* MoTa4Se10 (R3m): r2SCAN+rVV10 absolute local spin moment on Ta including SOC 0.32 μB, total spin mag. moment incl. SO coupling 2.56 μB per formula unit
* Ga2V2Ta (P4/mbm): DFT (r2SCAN) absolute local spin moment on V including SOC 0.72 μB
* Fe2TlRbCl8 (C2/m): r2SCAN+U+rVV10 absolute local spin moment on Fe including SOC 3.90 μB
* NpSr2O4 (Pbam): r2SCAN+U absolute local spin moment on Np including SOC 2.45 μB, total spin mag. moment incl. SO coupling 2.87 μB per formula unit
* TiLiCs2Sb2 (Ibam): r2SCAN+rVV10 absolute local spin moment on Ti including SOC 0.97 μB
* Pu2Te4O11Cl2 (P-1): DFT (r2SCAN) absolute local spin moment on Pu including SOC 3.33 μB, total spin mag. moment incl. SO coupling 7.68 μB per formula unit
* CuNiTe3 (Cmc21): DFT (r2SCAN) absolute local spin moment on Ni including SOC 0.57 μB
* GdPtSbO6 (P312): DFT (r2SCAN) absolute local spin moment on Gd including SOC 6.85 μB, total spin mag. moment incl. SO coupling 6.97 μB per formula unit
* MnGaAm3S7 (P63): DFT (r2SCAN) absolute local spin moment on Am including SOC 5.75 μB, total spin mag. moment incl. SO coupling 17.53 μB per formula unit
* Nb3Te2Se4 (P3m1): r2SCAN+rVV10 absolute local spin moment on Nb including SOC 0.49 μB
* Am(SO4)(OH) (P21/c): DFT (r2SCAN) absolute local spin moment on Am including SOC 5.32 μB, total spin mag. moment incl. SO coupling 5.84 μB per formula unit
* NpBr2Cl3 (Imm2): r2SCAN+rVV10 absolute local spin moment on Np including SOC 2.05 μB
* Pd3LiFr2F12 (R-3m): DFT (r2SCAN) absolute local spin moment on Pd including SOC 0.54 μB, total spin mag. moment incl. SO coupling 1.00 μB per formula unit
* Co3MnTa2 (R-3m): DFT (r2SCAN) absolute local spin moment on Ta including SOC 0.34 μB, absolute local spin moment on Mn including SOC 2.52 μB, absolute local spin moment on Co including SOC 0.78 μB, total spin mag. moment incl. SO coupling 3.77 μB per formula unit
* MnAgTl2Cl5 (Cmc21): r2SCAN+U+rVV10 absolute local spin moment on Mn including SOC 4.51 μB
* Yb(OH)2Cl (Pnma): r2SCAN+rVV10 absolute local spin moment on Yb including SOC 0.86 μB
* Pt14MnW (P4/mmm): DFT (r2SCAN) absolute local spin moment on Mn including SOC 4.07 μB
* SnMnLi2Cl8 (P2/m): r2SCAN+U+rVV10 absolute local spin moment on Mn including SOC 4.42 μB
* CrInPbCl6 (P312): r2SCAN+U+rVV10 absolute local spin moment on Cr including SOC 2.77 μB
* CuPbKCl6 (C2): r2SCAN+rVV10 absolute local spin moment on Pb including SOC 0.17 μB, absolute local spin moment on Cu including SOC 0.60 μB, absolute local spin moment on Cl including SOC 0.15 μB
* BiYbGeO5 (Pbca): DFT (r2SCAN) absolute local spin moment on Yb including SOC 0.86 μB
* Co4CrHf (F-43m): DFT (r2SCAN) absolute local spin moment on Hf including SOC 0.24 μB, absolute local spin moment on Cr including SOC 3.24 μB, absolute local spin moment on Co including SOC 1.81 μB, total spin mag. moment incl. SO coupling 9.75 μB per formula unit
* Ir2Sc2O7 (Fd-3m): DFT (r2SCAN) absolute local spin moment on Ir including SOC 0.35 μB, total spin mag. moment incl. SO coupling 1.42 μB per formula unit
* K3LiPu2S6 (C2/m): r2SCAN+rVV10 absolute local spin moment on Pu including SOC 3.82 μB, total spin mag. moment incl. SO coupling 7.72 μB per formula unit